At the r2SCAN+U shifted to the HSE06 gap level, FeCuBaF7 (Cc, no. 9) shows a refractive index for 589 nm light polarised parallel to the b-axis of 1.56, a refractive index at 589 nm nearly normal to the ab plane of 1.56 and a refractive index for 589 nm light polarised at an angle of 10° to the a-axis of 1.59.

According to r2SCAN shifted to the HSE06 gap, NaTlS2O8 (C2/m, no. 12) has a refractive index for 589 nm light polarised at an angle of 42° to the a-axis of 1.71, a refractive index for 589 nm light polarised parallel to the b-axis of 1.73 and a n(589 nm) at 41° from c of 1.77.

According to r2SCAN+rVV10 shifted to the HSE06 gap, GdI3 (R-3, no. 148) has a refractive index perpendicular to the c axis at 589 nm of 2.10 and a RI at 589 nm (along c) of 2.07.

According to r2SCAN shifted to the HSE06 gap, LiAcS2O8 (P-3m1, no. 164) has a refractive index perpendicular to the c axis at 589 nm of 1.66 and a RI at 589 nm (along c) of 1.65.